First-principles data

InGaN2 (I-42d) by r2SCAN → total magnetic moment 0.00 μB/formula unit
Fe4ZnAl5 (Pmmm) by r2SCAN → total magnetic moment 0.00 μB/formula unit
Mn3Ni2Be20Al5 (C2) by PBEsol → total magnetic moment 3.96 μB/formula unit
Sb2Te3Se (P-1) by r2SCAN+rVV10 → total magnetic moment 0.00 μB/formula unit
Cr2Pd3Pt5 (Pm) by r2SCAN+SOC (remark: not the ground state) → total magnetic moment 6.35 μB/formula unit
LaMgCo (Cmcm) by r2SCAN → total magnetic moment 0.00 μB/formula unit
AmOBr (P4/nmm) by optB86b-vdW+U → total magnetic moment 6.0 μB/formula unit
Sc5Ga3 (P63/mcm) by HSE06+D3 → total magnetic moment 0.00 μB/formula unit
MgPd2In3 (Fd-3m) by r2SCAN → total magnetic moment 0.00 μB/formula unit
YNi4Zn2 (I4/mmm) by r2SCAN → total magnetic moment 0.00 μB/formula unit
GeCr4O7 (P63) by r2SCAN → total magnetic moment 0.00 μB/formula unit
Zr2Fe3Ni (P63/mmc) by PBE → total magnetic moment 0.11 μB/formula unit